| Formula | Symmetry | Theory | Size of the slope of the HSE06 band gap with the logarithm of the volume [eV] |
|---|---|---|---|
| K2MgSn | Cmcm | derived from HSE06 under pressure (with r2SCAN's cells and pressures) | 2.37 |